Computed values

According to r2SCAN meta-GGA, NaZrReH6 in R3m, #160 has a conventional cell volume (hexagonal axes) of 246.2 Å³ and a number of formula units Z of 3.

According to r²SCAN+rVV10, Ni3CuGaGe3 in Pm, #6 has a conventional cell volume (Z = 1) of 107.4 Å³.

According to MACE-MPA-0 (machine-learned potential), Cr2VAs2I2 in C2/m has a conventional cell volume of 339.5 Å³, a number of formula units Z of 2 and a volume per atom of 24.25 Å³.

At the DFT (PBE) level, Sn2GeSiO8 in Cmmm, #65 shows a conventional cell volume of 256.2 Å³ and a number of formula units Z of 2.